Computed values

1. Al2GaN4Y (P-42m): revPBE unit-cell volume (8 atoms) 102.9 Å³
2. PdAuSn8 (C222): GGA-PBEsol unit-cell volume 483.0 Å³, number of atoms in the cell 20